- TlTaSe2 (P6_3/mmc, no. 194): PBEsol conventional cell volume 192.2 Å³, number of atoms in the cell 8, volume per atom 24.03 Å³
- CaIrCoSi2 (I-4m2): PET-OMat-S (machine-learned potential) conventional cell volume 160.7 Å³, number of atoms in the cell 10, volume per atom 16.07 Å³
- ZrSnTe4 (P-3m1, no. 164): LDA conventional cell volume 173.0 Å³, number of atoms in the cell 6
- ScAu2 (I4/mmm, no. 139): PET-OMATPES (a learned potential that was trained on r2SCAN), at its own relaxed structure and not DFT's conventional cell volume (6 atoms) 110.2 Å³